orthorhombic CoFe3 in Cmmm, #65
functional: LDA
total spin moment: 8.58 μB per formula unit

tetragonal MnTa2 in I4/mcm, #140
functional: LDA
magnetic moment: 0.00 μB per formula unit

trigonal CF2Gd2 in P-3m1, #164
functional: r2SCAN
total magnetic moment: 0.00 μB/formula unit

tetragonal Cl4FeLi in I-4, #82
functional: HSE06
remark: doubtful: it relaxed to a cell whose proportions differ from the given one's by over 8%; another spin order may be lower
total spin moment: 5.00 μB/formula unit

monoclinic As3SbSe6 in P2_1/m, #11
functional: r2SCAN+rVV10
total magnetic moment: 0.00 μB/formula unit

BaRh2Ge2 in I4/mmm
functional: r2SCAN
magnetic moment: 0.00 μB per formula unit

full-Heusler Co2MnSi
functional: SCAN
net moment per formula unit: 5.0 μB

trigonal Nd14O20Se in P-3, #147
functional: r2SCAN+U
remark: 4f moments left out
magnetic moment: 0.00 μB per formula unit

trigonal Al3HfMnTiZr in P3m1, #156
functional: LDA+SOC
remark: another spin order may be lower
magnetic moment: 1.44 μB per formula unit

Tl2S in P-3m1
functional: r2SCAN
magnetic moment per formula unit: 0.00 μB

tetragonal AuNi6Pt in P4/mmm, #123
functional: r2SCAN
remark: another spin order may be lower
total spin moment: 4.83 μB per formula unit

monoclinic MgP4SrZn4 in P2/m, #10
functional: r2SCAN
total magnetic moment per formula unit: 0.00 μB

monoclinic GeMn2Si in P2_1, #4
functional: PBEsol
magnetic moment: 1.98 μB/formula unit

triclinic N2ThTi6 in P1, #1
functional: r2SCAN
remark: the magnetic order is undecided
net magnetic moment: 0.01 μB per formula unit

hexagonal Fe2Ni7 in P-62m, #189
functional: PBEsol
total spin moment per formula unit: 9.41 μB

monoclinic BaCrO8P2 in C2/m, #12
functional: r2SCAN+U
net moment: 2.00 μB/formula unit

orthorhombic NpRbTe3Zn in Cmcm, #63
functional: r2SCAN+rVV10
total magnetic moment: 4.00 μB per formula unit

Gd2RhAl3 in P63/mmc
functional: r2SCAN
magnetic moment per formula unit: 0.00 μB

orthorhombic CrHSe2 in Cmcm, #63
functional: LDA
remark: another spin order may be lower
total magnetization per formula unit: 3.00 μB

InTe in C2/m
functional: r2SCAN
magnetic moment: 0.00 μB per formula unit

Sr2Fe2OS2Br2 in I4/mmm
functional: TM
remark: another spin order may be lower
total magnetization per formula unit: 7.73 μB

rhombohedral OSc3 in R-3m, #166
functional: r2SCAN
remark: the magnetic order is undecided
total spin moment per formula unit: 1.34 μB

hexagonal Te2V in P6_3mc, #186
functional: HSE06
remark: doubtful; another spin order may be lower
magnetic moment per formula unit: 1.36 μB

tetragonal H5Rb3Zn in I4/mcm, #140
functional: r2SCAN
net magnetic moment: 0.00 μB per formula unit

cubic AgMnPbPt in F-43m, #216
functional: PBE
remark: another spin order may be lower
magnetic moment per formula unit: 4.34 μB

Mn4FeSb5 in C2/c
functional: r2SCAN
magnetic moment: 17.25 μB per formula unit

Cs4BiBr3 in C2/m
functional: r2SCAN+rVV10
net magnetic moment: 0.00 μB per formula unit

cubic Pd13Pr6Zn4 in Im-3m, #229
functional: r2SCAN
remark: 4f moments left out
magnetic moment: 0.00 μB per formula unit

orthorhombic F5Fe4Se3 in Cmcm, #63
functional: PBE+U
remark: not the ground state
magnetic moment: 15.08 μB/formula unit

K8Sb3 in P-3m1
functional: r2SCAN
total magnetic moment: 1.0 μB per formula unit

cubic GaIn3O6 in Ia-3, #206
functional: r2SCAN
total spin moment: 0.00 μB per formula unit

tetragonal CeRu2Si2 in I4/mmm, #139
functional: PBE
net moment: 0.44 μB/formula unit